First-principles data

H4FeO2Br2 [C2/m] / DFT-r2SCAN (remark: doubtful) / average electron effective mass: 2.47 m0
KMgH2F [P4/mmm] / DFT-r2SCAN / average electron effective mass: 0.45 m0
BaSrNCl [R-3m] / r2SCAN+rVV10 / average electron effective mass: 0.57 m0
BaLa4Co5O15 [P-1] / r2SCAN+U / average electron effective mass: 2.50 m0
Rb3KAg2H6 [P-3m1] / DFT-r2SCAN / average electron effective mass: 1.40 m0
RhS2 [Pnma] / DFT-r2SCAN / average electron effective mass: 1.10 m0
LiSr3AuO6 [R-3c] / DFT-r2SCAN / average electron effective mass: 4.40 m0
Cs2KReO4 [I-4] / DFT-r2SCAN / average electron effective mass: 1.30 m0